Calculated properties

Task: estimate the PBEsol+DMFT result for BaRh₂Sn (P6₃/mmc, no. 194) ((101̄0)-plane biaxial strain: -3%).
Answer: electronic specific heat coefficient Cel/T 6.512 mJ/(mol K²)

Q: What does PBEsol+DMFT give for MoNb₂S₈V (Pmm2, no. 25)?
A: The electronic specific heat coefficient Cel/T is 31.34 mJ/(mol K²).

Q: What does PBEsol+DMFT give for CoPd₂PtSe₆ (R3̄, no. 148)?
A: The electronic specific heat coefficient Cel/T is 15.28 mJ/(mol K²).

Task: estimate the PBEsol+DMFT result for Hf2MnRh (Fm-3m).
Answer: electronic specific heat coefficient Cel/T 4.572 mJ/(mol K²)

Q: What does PBEsol+DMFT give for CoIr₅NiRu₅ (Imm2, no. 44)?
A: The electronic specific heat coefficient Cel/T is 40.70 mJ/(mol K²).

Task: estimate the PBEsol+DMFT result for AgCl₆Mo (R3̄, no. 148).
Answer: electronic specific heat coefficient Cel/T 39.600 mJ/(mol K²)

Task: estimate the PBEsol+DMFT result for an atomically thin sheet of PSe₂Ti₂.
Answer: electronic specific heat coefficient Cel/T 5.260 mJ/(mol K²)

Q: What does PBEsol+DMFT give for the (101) surface of MoPt (P4/mmm) (4.5 Å film)?
A: The electronic specific heat coefficient Cel/T is 6.144 mJ/(mol K²).

Q: What does PBEsol+DMFT give for LuRhPt (Imma)?
A: The electronic specific heat coefficient Cel/T is 8.190 mJ/(mol K²).

Q: What does PBEsol+DMFT give for Ga₅HfTi₂ (I4mm, no. 107)?
A: The electronic specific heat coefficient Cel/T is 11.272 mJ/(mol K²).

Task: estimate the PBEsol+DMFT result for Cu₂STe (P4̄m2, no. 115) ((100)-plane biaxial strain: +2.4%).
Answer: electronic specific heat coefficient Cel/T 5.440 mJ/(mol K²)

Task: estimate the PBEsol+DMFT result for a (110)-oriented surface of Al₂CoCu (Fm3̄m, no. 225) (t_film = 4.1 Å).
Answer: electronic specific heat coefficient Cel/T 12.776 mJ/(mol K²)

Q: What does PBEsol+DMFT give for AsNiS (Pca2₁, no. 29)?
A: The electronic specific heat coefficient Cel/T is 5.805 mJ/(mol K²).

Task: estimate the PBEsol+DMFT result for Ag₄Co₃IrTe₈ (R3̄m, no. 166) ((0001)-plane biaxial strain: -2%).
Answer: electronic specific heat coefficient Cel/T 19.86 mJ/(mol K²)

Task: estimate the PBEsol+DMFT result for CrRh₆Y (P4/mmm, no. 123).
Answer: electronic specific heat coefficient Cel/T 21.952 mJ/(mol K²)

Task: estimate the PBEsol+DMFT result for CCr₂La₂Si₂ (I4/mmm, no. 139) (under 4 GPa).
Answer: electronic specific heat coefficient Cel/T 19.096 mJ/(mol K²)

Task: estimate the PBEsol+DMFT result for L12 TiCo3 (Pm-3m) (+1.5% uniaxial strain along [111]).
Answer: electronic specific heat coefficient Cel/T 23.656 mJ/(mol K²)

Task: estimate the PBEsol+DMFT result for Nb2CoIrNi8 (P-4m2) (1 + 1 superlattice).
Answer: electronic specific heat coefficient Cel/T 131.3 mJ/(mol K²)

Q: What does PBEsol+DMFT give for Al₄Ir₅Mo (P4/mmm, no. 123)?
A: The electronic specific heat coefficient Cel/T is 7.23 mJ/(mol K²).

Task: estimate the PBEsol+DMFT result for MoPt₃ (Pmmm, no. 47).
Answer: electronic specific heat coefficient Cel/T 7.592 mJ/(mol K²)

Q: What does PBEsol+DMFT give for HfVW2N2 (Amm2)?
A: The electronic specific heat coefficient Cel/T is 8.754 mJ/(mol K²).

Task: estimate the PBEsol+DMFT result for PtRu (P4/mmm, no. 123).
Answer: electronic specific heat coefficient Cel/T 7.690 mJ/(mol K²)

Task: estimate the PBEsol+DMFT result for NbSbTe (P4/nmm, no. 129) (with the lattice vectors of PuSbTe).
Answer: electronic specific heat coefficient Cel/T 11.607 mJ/(mol K²)

Task: estimate the PBEsol+DMFT result for Co₃Cu₅Pt₄ (P3m1, no. 156).
Answer: electronic specific heat coefficient Cel/T 122.5 mJ/(mol K²)